At the DFT-r2SCAN level, MnFe6Co2 (space group C2/m) shows a heat of formation of 0.0 eV per atom. At the r²SCAN+rVV10 level, Rb3Sc2Se6U (space group C2/m) shows a heat of formation of -1.8 eV per atom. At the DFT-PBEsol level, H5IrSr2 (space group I4mm) shows a heat of formation of -0.6 eV per atom. According to DFT-r2SCAN, BaCa7O38Ta12 (space group R3) has a heat of formation of -3.2 eV per atom. At the SCAN level, BiIrNiSbSr (space group P4/nmm) (remark: doubtful: it includes the strain energy of another functional's geometry) shows a heat of formation of -0.4 eV per atom. According to DFT-r2SCAN, Al2CaGe2Li2 (space group R-3m) has a heat of formation of -0.4 eV per atom. According to DFT-r2SCAN, IrLaNi (space group P-6m2) has a heat of formation of -0.5 eV per atom. According to DFT-PBEsol, AsBaRb (space group F-43m) has a heat of formation of -0.7 eV per atom. According to r²SCAN+rVV10, O8Pb5Sr3 (space group Cm) has a heat of formation of -1.9 eV per atom. According to r²SCAN+U, CrHfTiO6 (space group P42nm) has a heat of formation of -3.0 eV per atom. At the DFT-r2SCAN level, FrO6SbU (space group Imma) shows a heat of formation of -2.5 eV per atom. According to DFT-r2SCAN, Ag2Mg3Sc (space group Pmc21) has a heat of formation of -0.2 eV per atom.